DFT results

* UYRa₂O₆ [I4/m]: r2SCAN+U sizes of spin moments (with spin-orbit coupling, U) 0.84 μB
* Tl3CeY2Te6 [C2/m]: r2SCAN+rVV10 sizes of spin moments (with spin-orbit coupling, Ce) 1.04 μB
* MgRu2Sn [Fm-3m]: r²SCAN sizes of spin moments (with spin-orbit coupling, Ru) 0.24 μB, net spin moment (with spin-orbit coupling) 0.49 μB per formula unit
* Ga₂Pt₄NiMg [P4/mmm]: r²SCAN sizes of spin moments (with spin-orbit coupling, Ni) 0.29 μB
* TlNiPu2S4 [Cmcm]: r²SCAN sizes of spin moments (with spin-orbit coupling, Ni) 0.78 μB, sizes of spin moments (with spin-orbit coupling, Pu) 4.48 μB
* CuWO₄ (cupric tungstate) [P2₁/c]: r2SCAN+U sizes of spin moments (with spin-orbit coupling, Cu) 0.72 μB
* PtCr2O6 [Pnnm]: r2SCAN+U sizes of spin moments (with spin-orbit coupling, Cr) 1.96 μB, net spin moment (with spin-orbit coupling) 4.01 μB per formula unit
* UNTe [P4/nmm]: r²SCAN sizes of spin moments (with spin-orbit coupling, U) 0.96 μB, sizes of spin moments (with spin-orbit coupling, Te) 0.17 μB, net spin moment (with spin-orbit coupling) 0.89 μB per formula unit
* Pb2CrF6 [P-1]: r2SCAN+U sizes of spin moments (with spin-orbit coupling, Cr) 3.08 μB
* Ir2VAl [P4/mmm]: r²SCAN sizes of spin moments (with spin-orbit coupling, V) 0.75 μB
* Pu₃TlK₂O₁₂ [R-3m]: r2SCAN+U sizes of spin moments (with spin-orbit coupling, Pu) 1.00 μB, net spin moment (with spin-orbit coupling) 0.97 μB per formula unit
* Hf4CoPt [I422]: r²SCAN sizes of spin moments (with spin-orbit coupling, Co) 0.88 μB
* Na2PuBr2Cl4 [C2/m]: r2SCAN+U sizes of spin moments (with spin-orbit coupling, Pu) 3.71 μB, net spin moment (with spin-orbit coupling) 3.86 μB per formula unit
* IrCoMn₆ [Amm2]: r²SCAN sizes of spin moments (with spin-orbit coupling, Co) 1.64 μB, sizes of spin moments (with spin-orbit coupling, Ir) 0.33 μB, net spin moment (with spin-orbit coupling) 8.66 μB per formula unit
* Au₃Pd₇Mn₂ [Fmmm]: r²SCAN sizes of spin moments (with spin-orbit coupling, Mn) 4.26 μB
* U₂PdKS₄ [Cmcm]: r²SCAN sizes of spin moments (with spin-orbit coupling, U) 2.12 μB, net spin moment (with spin-orbit coupling) 4.77 μB per formula unit